SnNi3N in Pm-3m, cubic by DFT-r2SCAN => unit cell volume (5 atoms) 57.80 Å³
Ga4AuCu3Sc4 in Pm, monoclinic by PET-MAD-S 1.6 (machine-learned potential) => unit cell volume 202.6 Å³, number of atoms in the cell 12
PdScTe in Pnma by DFT-r2SCAN => unit cell volume 242.2 Å³, number of atoms in the cell 12
Hf3RbCs2Ge3SbO16 in Cm, monoclinic by r2SCANh => unit cell volume 1087 Å³, number of atoms in the cell 52, volume per atom 20.90 Å³